Ga2SeS [#10] by rVV10 -> volume of the unit cell 193.2 Å³, number of formula units Z 2
Cd4MnSe5 [#160] by MACE-MPA-0 (machine-learned potential) -> volume of the conventional unit cell (hexagonal axes) 883.4 Å³, number of atoms in the cell 30
Ti2Cr4Zn3C3 [#15] by r2SCAN -> unit cell volume (Z = 4) 574.1 Å³
LiNi4Sn5 [P-6m2] by r2SCAN -> unit cell volume 178.7 Å³, number of atoms in the cell 10
Si5Te6 [#12] by PBEsol -> cell volume (Z = 2) 535.7 Å³
BaPdSbO6 [#149] by r2SCAN+rVV10 -> unit cell volume 137.8 Å³, number of formula units Z 1, volume per atom 15.31 Å³
Zn2Al3 [#2] by MACE-MPA-0 (machine-learned potential) (remark: doubtful) -> conventional cell volume 80.69 Å³, number of formula units Z 1, volume per atom 16.14 Å³
NbCr3Al2C2 [#156] by PET-MAD-S 1.6 (machine-learned potential) -> unit cell volume (8 atoms) 95.21 Å³, volume per atom 11.90 Å³
orthorhombic LaYO3 [Pnma] by HSE06 -> unit cell volume 303.6 Å³, number of atoms in the cell 20
Ag2HgSiSTe3 [Cm] by HSEsol+SOC -> conventional cell volume (16 atoms) 451.6 Å³
ZrTi2N3 [P-3m1] by PBEsol -> unit cell volume 60.76 Å³, number of atoms in the cell 6
Ba2OsH6 [#225] by r2SCAN -> cell volume V 523.1 Å³, number of formula units Z 4
SrAuSb [#194] by r2SCAN -> cell volume V 169.6 Å³, number of formula units Z 2
TaW2Cr [Imm2] by LDA -> cell volume (Z = 2) 118.6 Å³
Zr2GaSi2Sb [#63] by r2SCAN -> unit-cell volume (24 atoms) 456.0 Å³
Pt3Zn [I4/mmm] by r2SCAN+SOC -> unit-cell volume 119.0 Å³, number of formula units Z 2
HfFeGa5 [#123] by HSE06 -> unit cell volume 110.5 Å³, number of formula units Z 1
NdIr2Zn9 [I41/amd] by r2SCAN -> unit cell volume 753.6 Å³, number of formula units Z 4
TaNbO [#99] by vdW-DF3-opt1 -> unit-cell volume 79.52 Å³, number of atoms in the cell 6
InGeTe3 [R-3] by HSE06 -> volume of the unit cell (hexagonal axes, 30 atoms) 1028 Å³
L11 PtCu by PBE -> unit cell volume (hexagonal axes, Z = 3) 84.01 Å³
Heusler MnCo2Ge by PET-OMat-S (machine-learned potential) -> conventional cell volume 188.7 Å³, number of atoms in the cell 16
Zr5CuZn3 [#107] by r2SCAN -> cell volume (Z = 2) 337.1 Å³
Ga3AlAsN3 [#6] by PET-OMAD-S (machine-learned potential) -> conventional cell volume 108.0 Å³, number of formula units Z 1